orthorhombic Ir6LiAl5 (Cmmm, no. 65) was studied in PET-MAD-S 1.6 (machine-learned potential), where its volume of the conventional unit cell (Z = 2) equals 317.9 Å³.